Simulation summary

* amorphous Ni71P23Si6: DFT-r2SCAN (remark: a learned potential made the glass; this method failed its lab check) phonon contribution to the thermal conductivity at 300 K 0.77 W/mK
* a-Fe0.8Zr0.05B0.15: DFT-r2SCAN (remark: a learned potential made the glass; this method failed its lab check) phonon contribution to the thermal conductivity at 300 K 0.87 W/mK